Q: What does r²SCAN+rVV10 give for Zr3NiO [#63]?
A: The volume of the conventional unit cell is 318.1 Å³ and the number of formula units Z is 4.

Task: estimate the DFT-LDA result for CO2 [#15].
Answer: unit cell volume 155.5 Å³, number of formula units Z 4 and volume per atom 12.95 Å³

Q: What does r²SCAN give for BaCu2O4 [#88]?
A: The unit cell volume (Z = 4) is 371.8 Å³ and the volume per atom is 13.28 Å³.

Q: What does r²SCAN give for LaYRu2Sn2 [#8]?
A: The unit cell volume is 279.8 Å³ and the number of formula units Z is 2.

Q: What does r²SCAN give for Si3N4 [#74]?
A: The unit cell volume is 464.8 Å³ and the number of formula units Z is 8.

Task: estimate the SevenNet-l3i5+D3(BJ) (machine-learned potential) result for GdTeF [#129].
Answer: cell volume (6 atoms) 127.5 Å³

Task: estimate the PET-OMat-S (machine-learned potential) result for Cu3AsS4 [#7].
Answer: cell volume V 297.5 Å³, number of atoms in the cell 16 and volume per atom 18.59 Å³

Q: What does MEAM (force field) give for NiAl3 [#166]?
A: The cell volume V (hexagonal axes) is 176.2 Å³ and the number of formula units Z is 3.

Q: What does MACE-MPA-0 (machine-learned potential) give for Co6TaGeSi [#174]?
A: The cell volume V is 105.9 Å³ and the number of formula units Z is 1.

Task: estimate the r²SCAN result for ordered InAs0.5Sb0.5 [#166].
Answer: unit-cell volume (hexagonal axes, 12 atoms) 307.4 Å³

Task: estimate the GGA-PBE result for Li3LaCSe [#156].
Answer: volume of the conventional unit cell 96.49 Å³ and number of formula units Z 1

Q: What does SevenNet-0 (machine-learned potential) give for LiFeSTe [#156]?
A: The volume of the conventional unit cell (Z = 1) is 84.59 Å³ and the volume per atom is 21.15 Å³.